Simulation summary

Formula  Space group  Functional  Remark  Result
tetragonal barium yttrium tantalate  -  r2SCAN+rVV10  -  conventional cell volume (20 atoms) 298.9 Å³; volume per atom 14.95 Å³
Zr4V4W3Re  C2/m  AM05  -  unit-cell volume (Z = 2) 407.3 Å³; volume per atom 16.97 Å³
Tl3SbO3  P6_3  r2SCAN meta-GGA  -  volume of the conventional unit cell (Z = 2) 359.4 Å³; volume per atom 25.67 Å³
Al3V3As8  R3  DFT (PBEsol)  -  cell volume V (hexagonal axes) 1022 Å³; number of atoms in the cell 42
Mg2Sn2GeO8  C2/m  rigid-ion Morse (force field)  -  unit cell volume (26 atoms) 307.4 Å³; volume per atom 11.82 Å³
Mg11Hg4GeTe16  Pmm2  HSEsol  -  volume of the unit cell (Z = 1) 1072 Å³
Sr2ZnPAs  Cmc21  HSEsol  -  unit-cell volume 509.9 Å³; number of atoms in the cell 20
ZnP3S3  P-1  r2SCAN+rVV10  -  unit-cell volume (28 atoms) 605.9 Å³
InB2N2P  P3m1  DFT (PBEsol)  -  cell volume (6 atoms) 65.84 Å³; volume per atom 10.97 Å³
AlB6N7  R3  HSE06 hybrid DFT  -  cell volume (hexagonal axes, Z = 3) 401.8 Å³
ordered Zr0.5Ti0.5O2  P2_1  MACE-MPA-0 (machine-learned potential)  -  volume of the unit cell (12 atoms) 133.4 Å³; volume per atom 11.12 Å³
Zn2Sn2AsP3  C2  r2SCAN meta-GGA  -  unit cell volume 371.7 Å³; number of formula units Z 2
Li5MgGaAl  R3m  r2SCAN meta-GGA  -  unit cell volume (hexagonal axes) 410.6 Å³; number of formula units Z 3
Ca2YS3  P-3m1  DFT-LDA  -  unit cell volume 125.4 Å³; number of atoms in the cell 6
Ca3Mg  Fm-3m  DFT-LDA  -  unit cell volume 521.5 Å³; number of formula units Z 4; volume per atom 32.59 Å³
ordered In0.4Al0.6Sb  R3m  r2SCAN meta-GGA  -  volume of the unit cell (hexagonal axes, 30 atoms) 949.7 Å³; volume per atom 31.66 Å³
AlBNP  P3m1  MACE-MPA-0 (machine-learned potential)  -  volume of the unit cell 46.94 Å³; number of formula units Z 1
SrCuAs  P4/nmm  DFT (PBEsol)  -  unit-cell volume 127.6 Å³; number of atoms in the cell 6; volume per atom 21.27 Å³
Co2Al2Cu3  I4mm  DFT (PBEsol)  -  conventional cell volume 161.7 Å³; number of atoms in the cell 14; volume per atom 11.55 Å³
BaAgN2  P4/mmm  r2SCAN meta-GGA  -  conventional cell volume (Z = 1) 69.83 Å³
MgAu4CuAl2  R-3m  PET-OMAD-S (machine-learned potential)  -  unit cell volume (hexagonal axes, 24 atoms) 375.4 Å³
Ba4GaBi  C2/c  r2SCAN meta-GGA  -  unit-cell volume 1118 Å³; number of atoms in the cell 24
CrF6  R-3  rVV10  -  cell volume (hexagonal axes, Z = 3) 265.7 Å³; volume per atom 12.65 Å³
ZrTiN2  P2/m  DFT (PBE)  -  unit cell volume 174.4 Å³; number of formula units Z 4; volume per atom 10.90 Å³
Ta2CuAl  P4/mmm  EAM (force field)  doubtful: it relaxed to a cell whose proportions differ from the given one's by over 8%  cell volume (Z = 1) 62.20 Å³
TaNbVO6  Cm  SevenNet-l3i5 (machine-learned potential)  -  unit cell volume (Z = 2) 235.5 Å³
Sc2Au8Zn  Immm  r2SCAN meta-GGA  -  unit cell volume (Z = 2) 396.2 Å³; volume per atom 18.01 Å³
Ru2Se3S  R-3  r2SCAN+rVV10  -  cell volume (hexagonal axes) 608.8 Å³; number of formula units Z 6; volume per atom 16.91 Å³
CaAgBi  P4/nmm  r2SCAN meta-GGA  -  cell volume V 161.4 Å³; number of formula units Z 2; volume per atom 26.90 Å³
LiBiO2  I4_1/amd  DFT (PBE)  -  unit cell volume 222.7 Å³; number of atoms in the cell 16
TaNi2Te2  Pnma  r2SCAN+rVV10  -  conventional cell volume 395.4 Å³; number of atoms in the cell 20
ordered Sn0.6Si0.4  Cm  GFN1-xTB (tight binding)  -  volume of the conventional unit cell 567.1 Å³; number of atoms in the cell 20; volume per atom 28.35 Å³